DFT results

r2SCAN predicts that Y5PuS6 in C2/m has a cell volume V (Z = 2) of 511.9 Å³.
r²SCAN+U predicts that NiAsO3 in P-31m has a cell volume V of 125.6 Å³, a number of atoms in the cell of 10 and a volume per atom of 12.56 Å³.
PBEsol predicts that RuPt in P4/mmm, No. 123 has a cell volume V (2 atoms) of 28.24 Å³.
r2SCAN gives BaFeSn in P63/mmc a cell volume V (Z = 2) of 191.3 Å³.
r2SCAN gives Mg3Hf2ZrNi3 in Amm2, No. 38 a cell volume V of 304.9 Å³ and a number of atoms in the cell of 18.
GFN1-xTB (tight binding) predicts that diamond-cubic Ge in Fd-3m has a cell volume V of 195.2 Å³ and a number of atoms in the cell of 8.
r2SCAN gives Sc4OsCu2Ga in R-3m, No. 166 a cell volume V (hexagonal axes, Z = 3) of 414.7 Å³.
r²SCAN+D3(BJ) gives AlSeCl in P3m1 a cell volume V (3 atoms) of 77.06 Å³ and a volume per atom of 25.69 Å³.